Simulation summary

At the r2SCAN level, Rb4AgZn3F12 (Im-3m) shows a theoretical band gap of the insulating spin channel of 4.18 eV.
According to r2SCAN+U, orthorhombic LaFe12O19 (Cmcm, No. 63) has a theoretical band gap of the insulating spin channel of 1.96 eV.
At the r2SCAN+U level, triclinic Rb5Np2F12 (P-1, No. 2) shows a theoretical band gap of the insulating spin channel of 6.74 eV.